Computed values

formula; space group; theory; result
Li5Zr5Os4AlSn5; I-4, No. 82; r2SCANh; total spin moment 0.00 μB/formula unit
L10 CoPt; P4/mmm, No. 123; OFR2; magnetic moment per formula unit 2.23 μB
Mg2VO3; C2/m, No. 12; r2SCAN+U; magnetic moment 0.00 μB per formula unit
Ca2IrAlO6; C2/m, No. 12; LDA; net magnetic moment 0.00 μB/formula unit
NaOCN; R3m; r²SCAN; total spin moment 0.00 μB per formula unit
bismuth nickelate; Pnma, No. 62; r2SCAN+U; net moment per formula unit 0.00 μB
Mn3Zr3S8; R-3m, No. 166; r²SCAN; magnetic moment per formula unit 3.78 μB
Ge2Si; P42/ncm, No. 138; r²SCAN; total magnetic moment per formula unit 0.00 μB
InNbO2F; P4mm, No. 99; r²SCAN; net magnetic moment 0.00 μB per formula unit
NiTi7O16; P21/m, No. 11; r²SCAN; magnetic moment per formula unit 0.00 μB
LiGe2VO6; P-1; r2SCAN+U; magnetic moment 0.00 μB/formula unit
HfIrZn; Pnma; r²SCAN; magnetic moment per formula unit 0.00 μB
Al35N36H3; P3m1, No. 156; r²SCAN; total spin moment per formula unit 0.00 μB
tetradymite-type Sb2Te2Se; -; r2SCAN+D4; magnetic moment 0.00 μB/formula unit
Cs2InBi; I41cd, No. 110; r²SCAN; total spin moment per formula unit 0.00 μB
kappa-Fe3AlC; -; r²SCAN; total spin moment per formula unit 5.60 μB